LaY2LuO6 (P3m1) by MACE-MPA-0 (machine-learned potential) => conventional cell volume (Z = 1) 142.2 Å³